1. orthorhombic Ba$_{3}$Te$_{2}$Se (Immm), p-type transport: r2SCAN with spin–orbit coupling maximum PF/τ at 300 K 8.2 ×10¹⁰ W/(m K² s), maximum PF/τ at 600 K 25 ×10¹⁰ W/(m K² s), maximum PF/τ at 900 K 39 ×10¹⁰ W/(m K² s)